Task: estimate the r2SCAN result for barium neodymium copper oxide (Ba₄Nd₂Cu₆O₁₃) (Fmmm).
Answer: density 6.56 g/cm³ and energy above competing phases 3 meV/atom

Task: estimate the r2SCAN result for Cd₂SSe₃Sn₂ (Pmm2).
Answer: density 6.164 g/cm³, mean distance to the nearest neighbour 2.829 Å, lattice constant a 4.096 Å, lattice constant b 5.888 Å, lattice constant c 8.168 Å and mean distance from the Cd site to its 6 nearest neighbours 2.856 Å

Task: estimate the r2SCAN+U result for lithium manganese tungsten oxide (Li₂MnW₂O₈) (P1̄).
Answer: density 6.68 g/cm³ and energy above competing phases -3 meV/atom

Q: What does r2SCAN+rVV10 give for amorphous Si34Ge8Se58 (remark: a learned potential made the glass)?
A: The density is 3.523 g/cm³, the Young's modulus is 21.126 GPa, the mean coordination is 2.807, the mean bond length is 2.338 Å and the formation energy is -0.303 eV/atom.

Task: estimate the PBEsol result for Cu₄GeSb₃ (Pm3̄m).
Answer: density 7.862 g/cm³, mean distance to the nearest neighbour 2.634 Å, lattice constant a 5.268 Å and mean distance from the Cu site to its 6 nearest neighbours 2.634 Å

Q: What does a learned potential give for Ge₀.₃₇Te₀.₁₈₉Se₀.₄₄₁ glass?
A: The density is 4.549 g/cm³, the number density is 31.925 atoms/nm³ and the mean coordination is 2.756.

Task: estimate the r2SCAN result for B₂MgO₆Sn (R3̄).
Answer: density 4.53 g/cm³, energy above competing phases -24 meV/atom and cohesive energy 5.92 eV/atom

Q: What does PBEsol give for Hf₃ZrTa₄Nb₈ intermetallic (Pm3̄m)?
A: The density is 11.74 g/cm³, the energy above competing phases is 68 meV/atom and the states at Fermi level is 1.59 per eV per atom.

Q: What does r2SCAN give for AgGa₂NaS₂Te₂ (C2)?
A: The density is 4.658 g/cm³, the mean distance to the nearest neighbour is 2.474 Å, the lattice constant a is 8.622 Å, the lattice constant c is 6.052 Å and the β of the conventional cell is 130.8 °.

Q: What does r2SCAN+rVV10 give for cadmium zinc oxide (CdZn₂O₃) (R3m)?
A: The density is 6.49 g/cm³, the energy above competing phases is 86 meV/atom and the cohesive energy is 3.67 eV/atom.

Q: What does r2SCAN+rVV10 give for yttrium aluminum antimonide (Y₃AlSb₄) (P6₃/mmc)?
A: The density is 5.21 g/cm³, the energy above competing phases is 183 meV/atom, the cohesive energy is 4.42 eV/atom and the states at Fermi level is 0.07 per eV per atom.

Task: estimate the r2SCAN+rVV10 result for Si₀.₉₅Zr₀.₀₅O₂ glass (remark: a learned potential made the glass).
Answer: density 2.35 g/cm³